{"compound": "LaInN", "space_group": "P4/nmm, tetragonal", "method": "hybrid DFT (HSE06)", "volume of the conventional unit cell [Å³]": 162.5, "number of formula units Z": 2}